First-principles data

When Rb2U3O8(TeO3)2 [#2] is calculated with r2SCAN, the unit-cell volume is 380.3 Å³ and the number of atoms in the cell is 21.
We ran PBEsol on Fe4Ru8MgInGa2 [#139] and found that its unit-cell volume is 428.5 Å³ and its number of atoms in the cell is 32.
When ZrCoPtAl [F-43m] is calculated with MACE-MPA-0 (machine-learned potential), the unit-cell volume is 248.0 Å³ and the number of atoms in the cell is 16.
When LaFeCo2 [#166] is calculated with optPBE-vdW, the unit-cell volume (hexagonal axes, 12 atoms) is 214.4 Å³.
When Ba2RuNbO6 [#123] is calculated with SevenNet-l3i5 (machine-learned potential), the unit-cell volume is 138.8 Å³ and the number of formula units Z is 1.
When TiCrAs2 [Pmc21] is calculated with PBEsol, the unit-cell volume is 128.0 Å³ and the number of atoms in the cell is 8.
When Li2Mn3SbO8 [P31c] is calculated with PBE+U, the unit-cell volume (Z = 2) is 306.3 Å³.
When LuCuSnS3 [#11] is calculated with PBEsol, the unit-cell volume is 239.7 Å³, the number of formula units Z is 2 and the volume per atom is 19.98 Å³.
We ran PBEsol on Hf3Si3N8 [#174] and found that its unit-cell volume (Z = 1) is 187.5 Å³.
When MgSc2Co [#123] is calculated with PET-OMat-S (machine-learned potential), the unit-cell volume (4 atoms) is 78.43 Å³ and the volume per atom is 19.61 Å³.
When YRhGaSb3 [#99] is calculated with r2SCAN+rVV10, the unit-cell volume is 1711 Å³ and the number of atoms in the cell is 72.
When HgPd2Cu3 [#164] is calculated with r2SCAN, the unit-cell volume is 84.18 Å³ and the number of formula units Z is 1.
We ran r2SCAN on Sn4Sb2Te5Se3 [#1] and found that its unit-cell volume is 454.8 Å³ and its number of formula units Z is 1.
We ran PBE on ScInN2 [#166] and found that its unit-cell volume (hexagonal axes) is 147.4 Å³ and its number of formula units Z is 3.
We ran HSEsol on BPH [#8] and found that its unit-cell volume is 667.2 Å³ and its number of atoms in the cell is 60.
We ran r2SCAN+U on Ba3CuCoVO8 [Cm] and found that its unit-cell volume is 427.6 Å³ and its number of atoms in the cell is 28.